DFT results

When MnRh5Al4 (space group P4/mmm) is calculated with r2SCAN, the average QTAIM atomic volume of Mn is 10.5 Å^3, the average QTAIM atomic volume of Rh is 20.6 Å^3 and the average QTAIM atomic volume of Al is 5.1 Å^3.

When HfTi3In4 (space group Pmma) is calculated with r2SCAN, the average QTAIM atomic volume of Hf is 18.5 Å^3, the average QTAIM atomic volume of Ti is 14.2 Å^3 and the average QTAIM atomic volume of In is 24.5 Å^3.

When Sr4SbAt5 (space group C2/m) is calculated with r2SCAN+rVV10, the average QTAIM atomic volume of Sr is 21.3 Å^3, the average QTAIM atomic volume of Sb is 57.2 Å^3 and the average QTAIM atomic volume of At is 61.2 Å^3.

We ran r2SCAN+U on Sr2MnSnO6 (space group P4/mmm) and found that its average QTAIM atomic volume of Sr is 15.7 Å^3, its average QTAIM atomic volume of Mn is 6.8 Å^3, its average QTAIM atomic volume of Sn is 8.8 Å^3 and its average QTAIM atomic volume of O is 12.6 Å^3.